Calculated properties

We ran HSE on substitutional germanium on the selenium site (Ge_Se) in 2H-WSe2 in No. 194 and found that its zero-phonon line (ZPL) for electron capture at q = 0 is 0.93 eV, its reorganization energy for electron capture by the q = 0 defect is 0.33 eV, its average vibrational quantum for electron capture by a centre of charge 0 is 23 meV, its lower bound on the HR factor for electron capture at charge 0 is 14.8, its classical barrier height E_b for radiationless electron capture at defect charge 0 is 0.27 eV and its PL band maximum ħω_max for radiative capture of a CBM electron in charge state 0 is 0.60 eV.
We ran r²SCAN+rVV10 with HSE06 band edges on tellurium on the zinc site (Te_Zn) in cubic Cd3ZnTe4 in No. 215 and found that its zero-phonon line (ZPL) for electron capture at q = +1 is 1.28 eV, its reorganization energy for electron capture by the q = +1 defect is 0.41 eV, its average vibrational quantum for electron capture by a centre of charge +1 is 14 meV, its classical barrier height E_b for radiationless electron capture at defect charge +1 is 0.47 eV, its PL band maximum ħω_max for radiative capture of a CBM electron in charge state +1 is 0.87 eV and its spectral width of the emission at T = 300 K (e⁻ capture, initial q = +1) is 0.35 eV.
We ran r²SCAN with HSE06 band edges on interstitial C in C in Fd-3m and found that its zero-phonon line (ZPL) for electron capture at q = +1 is 3.40 eV, its reorganization energy for electron capture by the q = +1 defect is 0.19 eV, its average vibrational quantum for electron capture by a centre of charge +1 is 108 meV, its lower bound on the HR factor for electron capture at charge +1 is 1.8, its classical barrier height E_b for radiationless electron capture at defect charge +1 is 13.41 eV and its PL band maximum ħω_max for radiative capture of a CBM electron in charge state +1 is 3.21 eV.
When Li on Ca's site in SrCaTeSe in R3m is calculated with r²SCAN+rVV10 with HSE06 band edges (remark: further charges may be stable), the zero-phonon line (ZPL) for electron capture at q = 0 is 2.10 eV.
We ran r²SCAN with HSE06 band edges on substitutional titanium on the niobium site (Ti_Nb) in triclinic KLi4NbO5 in No. 2 and found that its zero-phonon line (ZPL) for electron capture at q = 0 is 4.21 eV, its reorganization energy for electron capture by the q = 0 defect is 1.36 eV, its average vibrational quantum for electron capture by a centre of charge 0 is 62 meV, its lower bound on the HR factor for electron capture at charge 0 is 22.0 and its PL band maximum ħω_max for radiative capture of a CBM electron in charge state 0 is 2.85 eV.
We ran r²SCAN with HSE06 band edges on a vacancy on the palladium sublattice (V_Pd) in monoclinic Na2PdP2O7 in No. 15 (remark: further charges may be stable) and found that its zero-phonon line (ZPL) for electron capture at q = -1 is 1.47 eV, its reorganization energy for electron capture by the q = -1 defect is 0.96 eV, its average vibrational quantum for electron capture by a centre of charge -1 is 90 meV, its lower bound on the HR factor for electron capture at charge -1 is 10.7 and its classical barrier height E_b for radiationless electron capture at defect charge -1 is 0.07 eV.
We ran r²SCAN with HSE06 band edges on Mg on Ge's site in Mg2GeO4 in Imma and found that its zero-phonon line (ZPL) for electron capture at q = -1 is 2.36 eV, its reorganization energy for electron capture by the q = -1 defect is 1.22 eV, its average vibrational quantum for electron capture by a centre of charge -1 is 63 meV, its lower bound on the HR factor for electron capture at charge -1 is 19.3, its classical barrier height E_b for radiationless electron capture at defect charge -1 is 0.26 eV and its PL band maximum ħω_max for radiative capture of a CBM electron in charge state -1 is 1.13 eV.
When substitutional nitrogen on the silicon site (N_Si) in orthorhombic antiperovskite Sr3SiO is calculated with r²SCAN+rVV10 with HSE06 band edges, the ZPL position for hole capture by a center of charge 0 is 0.37 eV, the relaxation energy for hole capture in charge state 0 is 0.32 eV, the average phonon energy for hole capture in charge state 0 is 28 meV, the Huang–Rhys factor (lower bound) for hole capture in the 0 charge state is 11.6 and the classical hole capture barrier (q = 0) is 0.00 eV.